When hcp Sc (P63/mmc) is calculated with r²SCAN0, the Sc spin magnetic moment ms is 0.49 Bohr magnetons.